Simulation summary

Task: estimate the MACE-MPA-0 (machine-learned potential) result for intermetallic Ta₃NbW₂Co₂ (Pmm2).
Answer: heat of formation -0.09 eV/atom

Task: estimate the r²SCAN+rVV10 result for the thallium erbium cadmium chloride TlErCdCl₆ (P3̄1c).
Answer: heat of formation -1.94 eV/atom

Q: What does PET-OMat-S (machine-learned potential) give for Cu2Fe2Te3S (C2) (remark: not the ground state)?
A: The heat of formation is -0.01 eV/atom.

Q: What does r²SCAN give for Y2PtGe (Amm2)?
A: The heat of formation is -1.19 eV/atom.